Compound	Space group	System	Method	Remark	Result
cubic TmAu(110)/triclinic HfZrO₄(001) [baddeleyite (001)]	-	-	r2SCAN+rVV10 with HSE06 band edges	this method failed a lab check: a barrier's change between two metals on one substrate; 4f levels left out	Φ_Bn 0.86 eV; Φ_Bp 4.51 eV
TiRuPt	Cm, No. 8	-	DFT-r2SCAN	-	ρλ product along the least favorable axis 22.3 ×10⁻¹⁶ Ω m²
KLiLaTe₄	P4/nmm, No. 129	-	r2SCAN+rVV10	-	E_f -1.3 eV atom⁻¹
Cr₂ZrTe₄	C2/m, No. 12	-	r2SCAN + spin-orbit coupling	-	magnetic anisotropy constant K 0.37 MJ/m³; magnetocrystalline anisotropy (MCA) 0.14 meV per magnetic atom; μ₀H_K 1.9 T; dimensionless magnetic hardness (κ) 1.39; BH_max limit 48 kJ/m³; spin magnetization 0.49 T
YMgAl	P6̄2m, No. 189	-	DFT-r2SCAN	-	zz component of the Y electric-field-gradient tensor in its principal axis system -6.25 ×10²¹ V/m²; EFG asymmetry (Y) 0.84; zz component of the Mg electric-field-gradient tensor in its principal axis system 0.25 ×10²¹ V/m²; EFG asymmetry (Mg) 0.30; unsigned quadrupole coupling constant (QCC) of Mg 1.22 MHz; highest-frequency Mg NQR line 0.361 MHz
C₁₂H₁₂CdN₄O₅S	P1̄, No. 2	-	r2SCAN+rVV10	-	shortest O–H distance 0.98 Å; shortest N–H distance 1.03 Å; shortest C–H distance 1.08 Å; shortest C–O distance 1.25 Å; shortest C–N distance 1.32 Å; nearest-neighbour C–C distance 1.37 Å
cubic Co₂MnGe(110)/tetragonal AlGaAs₂(100) [zincblende (110)] interface	-	-	r2SCAN+rVV10	this method failed a lab check: work of separation	work of separation per unit area 2.25 J/m^2
Sr₆GaN₅	P6₃/mcm, No. 193	(101̄1) slab, top layer a half layer of GaN, then Sr, from the bulk band edges	DFT-r2SCAN	-	surface EA 2.0 eV
Ta2CdCl6	C2/m	-	r2SCAN+D3(BJ)	-	lowest optical phonon frequency at Γ (imaginary shown as negative) 13.52 cm^-1
W₃Se₄S₂	P6̄m2, No. 187	F_S defect	r2SCAN+rVV10 with HSE06 band edges	The perfect crystal gains by a distortion that a defect or a carrier set off in another calculation, so it is probably unstable at 0 K, and these numbers are for the undistorted form	(1+/0) level relative to the valence band maximum 0.36 eV; (1+/0) level's depth below the conduction band minimum 0.72 eV
Ba₂SrCaAg	P4/mmm, No. 123	-	DFT-r2SCAN	-	occupation n_5p per Ba atom 6.0; occupied Ba 5p band centre relative to E_F -14.62 eV; occupation n_4d per Ag atom 9.9; occupied Ag 4d band centre relative to E_F -5.41 eV
La3AgZn	Cmcm	-	DFT-r2SCAN	metallic, and in good metals electrons carry most of the heat	Pugh's ductility index (B/G) 1.83; longitudinal elastic wave velocity (v_l) 3.10 km s⁻¹; v_t 1.75 km s⁻¹; mean sound speed 1.94 km s⁻¹; Debye temperature θ_D 187 K; κ_L,min 0.38 W/m·K
VRh6Sn	P4/mmm	-	DFT-r2SCAN	-	reflectivity (450 nm) 72 %; reflectivity (550 nm) 73 %; reflectivity (633 nm) 73 %; reflectivity (650 nm) 72 %
CaPdTe	P6₃mc, No. 186	-	DFT-r2SCAN	-	shortest Pd–Te distance 2.64 Å; shortest Ca–Pd distance 3.29 Å
ZnGa₂Te₃Se	P1, No. 1	hole-type charge carriers	HSE06 + spin-orbit coupling	-	S at carrier concentration 1e+18 cm⁻³ and T = 300 K 390 μV K⁻¹; S at carrier concentration 1e+19 cm⁻³ and T = 300 K 208 μV K⁻¹; S at carrier concentration 1e+20 cm⁻³ and T = 300 K 95 μV K⁻¹; S at carrier concentration 1e+21 cm⁻³ and T = 300 K 38 μV K⁻¹
MnNi₃Co	I4mm, No. 107	-	MEAM (force field)	-	stiffness matrix element C11 75.52 GPa; stiffness matrix element C12 258.7 GPa; stiffness matrix element C13 160.6 GPa; stiffness matrix element C33 241.5 GPa; stiffness matrix element C44 92.66 GPa
GaAlAsBi	Pmc2₁, No. 26	-	PET-OMAD-S (machine-learned potential)	-	lowest optical phonon frequency at Γ (imaginary shown as negative) 34.56 cm^-1; average lattice thermal conductivity at 300 K 6.823 W/m·K; orientation-averaged phonon thermal conductivity at 300 K for isotopically pure material 6.849 W/m·K
NaRuO2F2	P21/c	-	DFT-HSE06	-	calculated smallest direct gap 1.92 eV
C8H11N9O5	P21/m	-	r2SCAN+rVV10	-	electron effective mass m* 3.20 m_0
Zr₄Cr₄Si₇	I4/mmm, No. 139	-	DFT-r2SCAN	-	G-modulus 105 GPa; Young's modulus (Y) 250 GPa
Sc3Ir2Zn	Cmmm	-	DFT-r2SCAN	-	interband ε_2 at 0.5 eV 29; interband ε_2 at 0.75 eV 28; interband ε_2 at 1 eV 47; interband ε_2 at 1.25 eV 34; interband ε_2 at 1.5 eV 25; interband ε_2 at 2 eV 17
YScSi₂O₇	C2, No. 5	-	DFT-r2SCAN	-	Pugh's ductility index (B/G) 2.28; longitudinal elastic wave velocity (v_l) 8.08 km s⁻¹; v_t 4.26 km s⁻¹; mean sound speed 4.76 km s⁻¹; Debye temperature θ_D 616 K; κ_L,min 1.7 W/m·K
ZrCo6Sn6	P6/mmm	-	DFT-r2SCAN	-	avg. Bader charge (Zr) 1.34 e; avg. Bader charge (Co) -0.20 e; avg. Bader charge (Sn) -0.02 e
CaRhPdSn2	P4/nmm	-	DFT-r2SCAN	-	G-modulus 30.2 GPa; Young's modulus (Y) 81.8 GPa; Poisson ratio 0.36; mass per unit volume 7.45 g/cc; B 93.9 GPa; A^U 0.22